{"formula": "B2AsP", "sg": "P-4m2", "xc": "MACE-MPA-0+D3(BJ) (machine-learned potential)", "volume of the conventional unit cell [Å³]": 49.77, "number of atoms in the cell": 4, "volume per atom [Å³]": 12.44}
{"formula": "Cd1 S2 Zn1", "sg": "R3m, #160", "xc": "GGA-PBEsol", "unit cell volume (hexagonal axes) [Å³]": 262.6, "number of formula units Z": 3}
{"formula": "Cd6 S2 Se3 Te1", "sg": "Cm, #8", "xc": "PET-OMAD-S (machine-learned potential)", "unit cell volume [Å³]": 625.5, "number of atoms in the cell": 24}
{"formula": "RuCu2Al", "sg": "F-43m", "xc": "TM", "cell volume V [Å³]": 199.1, "number of atoms in the cell": 16}